r2SCAN meta-GGA run on monoclinic Ba₃Ag₃Al [C2/m] finished: ΔE_hull = 39 meV/atom, E_coh = 2.86 eV atom⁻¹, density of states at the Fermi level = 0.66 per eV per atom, Sommerfeld constant without mass enhancement = 10.85 mJ/(mol K²), crystallographic density Dx = 5.42 g/cc
r2SCAN meta-GGA run on Rh3Zn2Ga [Cmmm] finished: ΔE_hull = 1 meV/atom, E_coh = 4.29 eV atom⁻¹, density of states at the Fermi level = 0.32 per eV per atom, Sommerfeld constant without mass enhancement = 4.56 mJ/(mol K²), crystallographic density Dx = 10.57 g/cc
r2SCAN meta-GGA run on Hf2Nb2C3 [C2/m] finished: ΔE_hull = 20 meV/atom, E_coh = 7.77 eV atom⁻¹, density of states at the Fermi level = 0.30 per eV per atom, Sommerfeld constant without mass enhancement = 4.97 mJ/(mol K²), crystallographic density Dx = 10.23 g/cc, spin-orbit-corrected formation energy per atom = -0.855 eV atom⁻¹
r2SCAN meta-GGA run on tetragonal Ti₃Ag₂ [I4/mmm] finished: ΔE_hull = 46 meV/atom, E_coh = 3.96 eV atom⁻¹, density of states at the Fermi level = 0.72 per eV per atom, Sommerfeld constant without mass enhancement = 8.50 mJ/(mol K²), crystallographic density Dx = 6.96 g/cc
r2SCAN meta-GGA run on trigonal ordered W₀.₅Mo₀.₅Be₂ [P-3m1] finished: ΔE_hull = 0.0 meV/atom, E_coh = 5.12 eV atom⁻¹, density of states at the Fermi level = 0.30 per eV per atom, Sommerfeld constant without mass enhancement = 2.16 mJ/(mol K²), crystallographic density Dx = 8.42 g/cc, spin-orbit-corrected formation energy per atom = -0.323 eV atom⁻¹
r2SCAN meta-GGA run on monoclinic ordered CsHg₀.₅Zn₁.₅F₆ [C2/m] finished: ΔE_hull = 5 meV/atom, E_coh = 3.25 eV atom⁻¹, density of states at the Fermi level = 0.22 per eV per atom, Sommerfeld constant without mass enhancement = 4.59 mJ/(mol K²), crystallographic density Dx = 5.05 g/cc, spin-orbit-corrected formation energy per atom = -2.315 eV atom⁻¹
r2SCAN meta-GGA run on antiperovskite Fe₃CuN finished: ΔE_hull = 70 meV/atom, E_coh = 4.54 eV atom⁻¹, density of states at the Fermi level = 0.63 per eV per atom, Sommerfeld constant without mass enhancement = 7.40 mJ/(mol K²), crystallographic density Dx = 7.51 g/cc
r2SCAN meta-GGA run on SrAg3Zn [P63/mmc] finished: ΔE_hull = 84 meV/atom, E_coh = 2.52 eV atom⁻¹, density of states at the Fermi level = 0.38 per eV per atom, Sommerfeld constant without mass enhancement = 4.50 mJ/(mol K²), crystallographic density Dx = 7.19 g/cc
r2SCAN meta-GGA run on orthorhombic Fe₅Ir₆Ga [Cmmm] finished: ΔE_hull = 3 meV/atom, E_coh = 5.99 eV atom⁻¹, density of states at the Fermi level = 0.25 per eV per atom, Sommerfeld constant without mass enhancement = 7.1 mJ/(mol K²), crystallographic density Dx = 15.43 g/cc, spin-orbit-corrected formation energy per atom = -0.232 eV atom⁻¹
r2SCAN meta-GGA run on BaAuZn2Ga [I4mm] finished: ΔE_hull = 37 meV/atom, E_coh = 2.71 eV atom⁻¹, density of states at the Fermi level = 0.52 per eV per atom, Sommerfeld constant without mass enhancement = 6.10 mJ/(mol K²), crystallographic density Dx = 7.99 g/cc, spin-orbit-corrected formation energy per atom = -0.470 eV atom⁻¹
r2SCAN meta-GGA run on orthorhombic DyPdAl [Pnma] finished: ΔE_hull = 0.0 meV/atom, density of states at the Fermi level = 0.42 per eV per atom, Sommerfeld constant without mass enhancement = 2.94 mJ/(mol K²), crystallographic density Dx = 8.35 g/cc
r2SCAN meta-GGA run on Ga2VO4 [Imma] finished: ΔE_hull = 73 meV/atom, E_coh = 5.24 eV atom⁻¹, density of states at the Fermi level = 0.11 per eV per atom, Sommerfeld constant without mass enhancement = 1.89 mJ/(mol K²), crystallographic density Dx = 5.80 g/cc